First-principles data

r2SCAN+rVV10 run on C2 Ni5Ge3(100) on Fm-3m YSe(100) finished: work of separation = 2.15 J/m², shortest distance across = 2.39 Å, contact potential = 2.12 eV
r²SCAN run on orthorhombic Ag1 Sc2 Zn1 (space group Cmcm, orthorhombic) finished: nearest neighbours (Sc–Ag) = 2.87 Å, nearest neighbours (Sc–Zn) = 2.91 Å
r²SCAN run on Cu2AlSe3 (space group Cc) finished: nearest neighbours (Cu–Se) = 2.37 Å, nearest neighbours (Al–Se) = 2.38 Å
r2SCAN+rVV10 run on monoclinic As3 Cd2 Eu2 (space group C2/m, monoclinic) finished: absorption of a small sphere in water (400 to 700 nm) = 7.5 μm²/μm³, absorption of a small sphere in water (700 to 1350 nm) = 3.3 μm²/μm³
r2SCAN with HSE06 band edges run on monoclinic Ba2 Cd2 Cu2 S5 (space group C2/m, monoclinic), V_S, position 2a, x/a = 0, y/b = 0, z/c = 0 (remark: further charges may be stable) finished: unpaired electrons (charge +2) = 0.00, unpaired electrons (charge 0) = 0.00, unpaired electrons (charge -1) = 1
r²SCAN run on tetragonal Ca2 O7 Sr1 Ti2 (space group I4/mmm, tetragonal), lattice fixed to that of Ca2SrHf2O7 finished: calculated band gap = 1.95 eV
r2SCAN+rVV10 run on monoclinic Fr2 H5 K3 (space group C2/m, monoclinic) finished: hole mass (at 2° from the normal to the ab plane) = 0.89 m_e, hole mass (at 2° from a) = 2.0 m_e, hole mass (along b) = 3.1 m_e
Boltzmann equation in r2SCAN run on trigonal La1 Ni1 O6 Sb1 (space group P312, trigonal), temperature: 300, grain: 20 finished: mean lattice thermal conductivity at 300 K by the Boltzmann equation in r2SCAN = 8.98 W/(m K), lattice thermal conductivity in its worst direction at 300 K by the Boltzmann equation in r2SCAN = 7.57 W/(m K), ratio of the best direction's lattice thermal conductivity to the worst's at 300 K by the Boltzmann equation in r2SCAN = 1.28, mean width of the phonons, as a share of their frequency, at 300 K by the Boltzmann equation in r2SCAN = 0.86 %, share of the lattice thermal conductivity that is tunnelling between modes at 300 K by the Boltzmann equation in r2SCAN = 1.55 %, mean lattice thermal conductivity in r2SCAN at 300 K in grains of 20 nm = 3.8 W/(m K)
r2SCAN+rVV10 shifted to the HSE06 gap run on monoclinic Ga1 Ge1 P1 Sr2 (space group P21/m, monoclinic) finished: calculated onset above band gap = 0.72 eV, onset of direct absorption at 10 per μm = 1.23 eV, direct absorption at 589 nm = 41 per μm, efficiency of an ideal solar cell 0.5 μm thick by direct absorption = 5.6 %
r2SCAN+rVV10 run on tetragonal Al2 Be1 N4 Si1 (space group I-42m, tetragonal) finished: lattice thermal conductivity along a at 300 K by the Boltzmann equation in r2SCAN = 109.30 W/(m K), lattice thermal conductivity along b at 300 K by the Boltzmann equation in r2SCAN = 109.30 W/(m K), lattice thermal conductivity along c at 300 K by the Boltzmann equation in r2SCAN = 128.43 W/(m K), free path beyond which half of the heat is carried at 300 K by the Boltzmann equation in r2SCAN = 134.7 nm, mean lattice thermal conductivity with one isotope of each element at 300 K by the Boltzmann equation in r2SCAN = 116.92 W/(m K), share of the heat-carrying phonons' scattering that is by four-phonon collisions at 300 K by the Boltzmann equation in r2SCAN = 2.4 %
HSE06+D3 run on rhombohedral carbon dioxide (CO2) (space group R-3m, rhombohedral), at 3 GPa finished: lowest optical phonon at the zone centre (negative if imaginary) = 193.4 cm⁻¹
WC run on orthorhombic O6 Pb2 Sn1 Zr1 (space group Pmm2, orthorhombic), +2% biaxial strain in (001), no Poisson relaxation finished: energy relative to the unstrained cell = 11.62 meV/atom, mean in-plane stress, positive in tension = 6.191 GPa
r²SCAN run on tetragonal Ga3 Ti4 W1 (space group I4/mmm, tetragonal) finished: electrons per atom (filled shells, Ti 3d) = 2.9, band centre from the Fermi level (filled shells, Ti 3d) = -2.04 eV, electrons per atom (filled shells, W 5d) = 5.1, band centre from the Fermi level (filled shells, W 5d) = -2.31 eV, electrons per atom (filled shells, Ga 4s) = 1.1, band centre from the Fermi level (filled shells, Ga 4s) = -7.43 eV
HSE06 + SOC run on trigonal Co1 In1 O6 Te1 (space group P312, trigonal), n-type carriers finished: highest power factor over relaxation time (300 K) = 2.5 ×10¹⁰ W/(m K² s), highest power factor over relaxation time (600 K) = 6.6 ×10¹⁰ W/(m K² s), highest power factor over relaxation time (900 K) = 13 ×10¹⁰ W/(m K² s)
HSE run on hexagonal Al1 Ni1 Se7 Y3 (space group P63, hexagonal) finished: calculated least direct gap = 2.41 eV
r2SCAN+D3(BJ) run on monoclinic Al1 Ga3 In1 Sb5 (010) surface (space group Cm, monoclinic), 6.6 Å thick film finished: surface ionization energy = 4.90 eV